Simulation summary

compound & symmetry & theory & result \\
\hline
WTeSe & P2$_1$/m, #11 & r2SCAN+rVV10 & cell volume V (6 atoms) 143.5 Å³ \\
Cs2FeCdC6N6 & Fm-3m & DFT (PBE) & cell volume V 1264 Å³; number of atoms in the cell 64 \\